Crystal, Symmetry, Theory, Result
cubic Cs2CuSbCl6, -, r2SCAN+rVV10, unit cell volume 1097 Å³; number of atoms in the cell 40
Y2InGaAl3P7, "Cm, No. 8", DFT (PBEsol), unit cell volume 659.2 Å³; number of atoms in the cell 28; volume per atom 23.54 Å³